Computed values

SrAgGa3 [I-4m2] by r2SCAN meta-GGA -> unit cell volume 211.4 Å³, number of formula units Z 2, volume per atom 21.14 Å³